Computed values

r2SCAN with HSE06 band edges predicts that C on N's site in Sr2PO3N (space group Pnma) has a photoluminescence linewidth at room temperature for recombination of a conduction-band electron with the defect in charge state 0 of 0.68 eV.
r2SCAN+rVV10 with HSE06 band edges gives the point defect Y_i in AgYTe2 (space group P-42_1m) (remark: further charges may be stable) a spectral width of the emission at room temperature (h⁺ capture, initial q = +2) of 0.27 eV.
r2SCAN with HSE06 band edges gives the point defect Cl_O in scheelite-type ZrSiO4 (remark: further charges may be stable) a spectral width of the emission at room temperature (h⁺ capture, initial q = 0) of 0.61 eV.
r2SCAN with HSE06 band edges gives the point defect Al_Ge in clinopyroxene ZnCaGe2O6 (space group C2/c) (remark: further charges may be stable) a photoluminescence linewidth at room temperature for recombination of a conduction-band electron with the defect in charge state 0 of 0.67 eV.